Crystal; Functional; Unit cell volume [Å³]; Number of atoms in the cell
ThCr2Si2-type Co2LaP2; PET-OMat-S (machine-learned potential); 159.5; 10